## La6C2N in C2/m
r2SCAN+rVV10 results
Bader volume averaged over La sites: 32.1 Å3
Bader volume averaged over C sites: 17.8 Å3
Bader volume averaged over N sites: 14.7 Å3

## In2VO5 in Cmcm
DFT-HSE06 results
calculated direct band gap: 2.78 eV

## Hg₁₅Ni₁₃O₂₈ (mercury nickel oxide) in #147
DFT-r2SCAN results
shear elastic modulus: 26 GPa
modulus of elasticity: 73 GPa

## intermetallic Ta₃Cr in #123
DFT-r2SCAN results
remark: doubtful: a missing or small moment may come from starting with too little spin, or none
average linear thermal expansion coefficient at 300 K: 7.280 ×10⁻⁶ K⁻¹
heat-capacity-weighted average of the mode Grüneisen parameters at 300 K: 1.841